Simulation summary

formula & space group & theory & volume [Å³/atom] \\
\hline
TaNiAs & Pnma & DFT-LDA & 13.5 \\
NaZr₄S₈ & R-3m & r²SCAN+rVV10 & 23.4 \\
Sr₂HgI₄ & R-3m & vdW-DF2 & 50.1 \\
Sc₅Pt₄Si₆ & Immm & r2SCAN meta-GGA & 16.6 \\